First-principles data

According to DFT-r2SCAN, half-Heusler TiIrAs in F-43m has a unit cell volume of 205.4 Å³ and a number of atoms in the cell of 12.
According to TM, Hf2TaMo3 in P4mm has a unit cell volume of 105.6 Å³ and a number of formula units Z of 1.
At the DFT-r2SCAN level, YInAl4N6 in Cm shows a unit cell volume (24 atoms) of 291.2 Å³ and a volume per atom of 12.13 Å³.
At the PET-MAD-S 1.6 (machine-learned potential) level, Hf2ZrRh in P4/mmm shows a unit cell volume of 79.56 Å³ and a number of formula units Z of 1.
According to r2SCAN+rVV10, LaSbS in I4/mmm has a unit cell volume of 315.7 Å³, a number of atoms in the cell of 12 and a volume per atom of 26.31 Å³.
According to PET-OMAD-S (machine-learned potential), R8 Si in R-3 has a unit cell volume (hexagonal axes) of 423.0 Å³ and a number of atoms in the cell of 24.
At the DFT-PBE level, BaHgPbSe3 in P-6 shows a unit cell volume of 255.3 Å³ and a number of formula units Z of 1.
At the PET-MAD-S 1.6 (machine-learned potential) level, NaGaAs in C2/m shows a unit cell volume of 277.2 Å³ and a number of atoms in the cell of 12.
According to DFT-PBEsol, CsRbNbVN4 in F-43m has a unit cell volume (32 atoms) of 624.2 Å³.
At the r2SCAN+rVV10 level, (ClF2)(PF6) in C2/c shows a unit cell volume of 518.0 Å³, a number of atoms in the cell of 40 and a volume per atom of 12.95 Å³.
At the PET-OMAD-S (machine-learned potential) level, C in Fd-3m shows a unit cell volume of 44.91 Å³ and a number of atoms in the cell of 8.
At the DFT-r2SCAN level, LaAgZn in Imm2 shows a unit cell volume (12 atoms) of 279.2 Å³ and a volume per atom of 23.27 Å³.
According to PET-OMat-S (machine-learned potential), CoNiCu2 in P3m1 has a unit cell volume of 90.11 Å³ and a number of formula units Z of 2.
At the DFT-r2SCAN level, PtSiS in Pbca shows a unit cell volume (Z = 8) of 398.9 Å³ and a volume per atom of 16.62 Å³.
According to r2SCAN+D3(BJ), Bi2Sb4SeTe8 in Cm has a unit cell volume (Z = 2) of 989.2 Å³.
At the DFT-PBEsol level, LiMoSO in R3m shows a unit cell volume (hexagonal axes) of 141.2 Å³ and a number of formula units Z of 3.